DFT results

When BaScPuO6 (P-31c, #163) is calculated with r²SCAN+U, the other spins edge below the valence band top is 0.07 eV and the other spins edge above the conduction band bottom is 0.22 eV. We ran r2SCAN on MgCoIr (Imma, #74) and found that its nearest neighbours (Co–Co) is 2.46 Å, its nearest neighbours (Co–Ir) is 2.48 Å and its nearest neighbours (Mg–Co) is 2.84 Å. We ran r2SCAN on CeCoGe2 (Cmcm, #63) and found that its bulk modulus is 88 GPa. We ran r2SCAN on ZnHfO3 (R3c) and found that its lowest optical phonon at the zone centre (negative if imaginary) is 80.43 cm⁻¹, its mean electronic relative permittivity is 4.383, its long-wavelength refractive index (mean over directions) is 2.094 and its birefringence (extraordinary less ordinary index) is -0.031. We ran r²SCAN+rVV10 with HSE06 band edges on the point defect Sb_Al in InAlSb2 (I-42d, #122) (in the growth that favours it most) and found that its formation energy with Fermi level at valence band top (charge +2) is 0.38 eV, its formation energy with Fermi level at valence band top (charge +1) is 0.80 eV, its formation energy with Fermi level at valence band top (charge 0) is 1.61 eV, its formation energy with Fermi level at valence band top (charge -1) is 2.99 eV, its formation energy with Fermi level at valence band top (charge -2) is 4.45 eV and its formation energy with Fermi level at valence band top (charge -3) is 6.23 eV. When the point defect H_i in IrSbP (P21/c, #14) is calculated with HSE06 (remark: further charges may be stable), the transition level above valence band (+1/-1) is 1.04 eV and the transition level below conduction band (+1/-1) is 0.42 eV. We ran HSE06 on Pb2RuBiO6 (Fm-3m) and found that its volume is 15 Å³/atom. We ran r²SCAN+rVV10 on glassy Si20Te80 (remark: a learned potential made the glass) and found that its density is 4.913 g/cm³, its Young's modulus is 17.701 GPa, its mean coordination is 2.500, its mean bond length is 2.640 Å and its formation energy is 0.055 eV/atom. We ran r²SCAN+rVV10 on YGeTe3 (C2/m, #12) and found that its exfoliation energy is 21.4 meV/Å² and its exfoliation energy without the dispersion term is 7.03 meV/Å². We ran r²SCAN+rVV10 with HSE06 band edges on N on Te's site in AgIn2SbTe2 (Cmc21) (in the growth that favours it most) and found that its formation energy with Fermi level at valence band top (charge 0) is 2.47 eV and its formation energy with Fermi level at valence band top (charge -1) is 2.54 eV. When Ca2NiPd4Ge3 (P-4m2, #115) is calculated with r2SCAN, the density is 7.19 g/cm³. We ran r2SCAN on Ca2LuRuO6 (P21/c, #14) and found that its bulk over shear modulus is 1.92, its longitudinal sound speed is 6.69 km/s, its transverse sound speed is 3.71 km/s, its mean sound speed is 4.13 km/s, its Debye temperature is 531 K and its minimum lattice thermal conductivity is 1.5 W/(m K). When NiGa2Sb3 (P3m1, #156) is calculated with r²SCAN+rVV10, the formation energy is -0.2 eV/atom. We ran r2SCAN on NiCu3Al (I4mm) (at 2.5 GPa) and found that its volume is 12 Å³/atom. When aluminum phosphate (Fddd, #70) is calculated with r2SCAN, the density is 1.62 g/cm³, the energy above competing phases is 22 meV/atom and the cohesive energy is 5.90 eV/atom. Experimentally, AlPO4 (phase not stated) has a density of 2.56 g/cm³ (specific gravity). We ran PET-OMat-S+D3(BJ) (machine-learned potential) on ZrSn2S4Se2 (Cm, #8) (+0.8% uniaxial strain along [010]) and found that its energy relative to the unstrained cell is 0.438 meV/atom and its uniaxial stress, positive in tension is 0.765 GPa. When the point defect N_O in glassy La20Al20O60 is calculated with HSE06 (remark: this method missed its lab check; a learned potential made the glass; only 2 of 6 sites gave a value), the standard deviation over sites of the vertical level above valence band (charge +1 to 0) is 2.03 eV. When Rb3Ag2Cl5 (Immm, #71) is calculated with r²SCAN+rVV10, the field gradient Vzz (Ag) is 5.48 ×10²¹ V/m² and the field gradient's asymmetry (Ag) is 0.93. When CoPdS2 (P-6m2, #187) is calculated with HSE06, the formation energy is -0.1 eV/atom. When orthorhombic dimanganese boride(010) is calculated with r2SCAN, the work function is 3.9 eV. We ran r²SCAN+U on SrFePoO6 (C2) and found that its electron density of states mass is 1.9 m_e, its effective density of conduction states at 300 K is 6.7e+19 per cm³, its distance to the next conduction band of its spin is 1.42 eV, its distance to the conduction bottom of the other spin is 0.21 eV, its hole mass is 7.1 m_e and its hole density of states mass is 7.1 m_e. We ran HSE06 on Ta6FeRu (Amm2, #38) (1 + 1 superlattice) and found that its volume is 16 Å³/atom. When C24H20Si (P-421c, #114) (+1% biaxial strain in the (110) plane) is calculated with HSE06+D3, the computed smallest direct gap is 5.193 eV, the energy relative to the unstrained cell is 0.027 meV/atom and the mean in-plane stress, positive in tension is 0.163 GPa. We ran r²SCAN+rVV10 on P63/mmc Mg(0001)/P41212 Ti5Si4(001) and found that its work of separation is 2.00 J/m², its shortest distance across is 2.63 Å and its contact potential is -0.514 eV.